DFT results

CdS<sub>0.75</sub>Se<sub>0.25</sub>/CdS<sub>0.9375</sub>Te<sub>0.0625</sub> interface on a (110) CdS<sub>0.75</sub>Se<sub>0.25</sub> substrate by HSE06+SOC => electron barrier from the first layer into the second 0.021 eV, hole barrier from the first layer into the second -0.106 eV, calculated first layer's gap 1.860 eV, calculated second layer's gap 1.775 eV
wurtzite gallium(III) antimonide in #186, electrons by HSE06+SOC => Seebeck coefficient at 600 K (doping 1e+18 per cm³) -391 μV/K, Seebeck coefficient at 600 K (doping 1e+19 per cm³) -213 μV/K, Seebeck coefficient at 600 K (doping 1e+20 per cm³) -142 μV/K
rhombohedral AcHBrCl in #160 by HSE06 => calculated band gap 5.5 eV
BZT (barium zinc tantalum oxide) by r2SCAN => rms displacement along one axis at 0 K (Ba) 0.035 Å, rms displacement along one axis at 0 K (Zn) 0.043 Å, rms displacement along one axis at 0 K (Ta) 0.026 Å, rms displacement along one axis at 0 K (O) 0.058 Å